LiCdAlF6 (P-31c) was studied in r2SCAN, where its volume of the unit cell equals 203.0 Å³ and its number of formula units Z equals 2.

Within SCAN, trigonal Bi2RaO6 (P-31m) is found to have a volume of the unit cell (9 atoms) of 163.0 Å³.

Within PBEsol, trigonal AlAg (P-3m1) is found to have a volume of the unit cell of 65.41 Å³, a number of formula units Z of 2 and a volume per atom of 16.35 Å³.

orthorhombic W2C was studied in r2SCAN, where its volume of the unit cell (Z = 4) equals 149.3 Å³ and its volume per atom equals 12.44 Å³.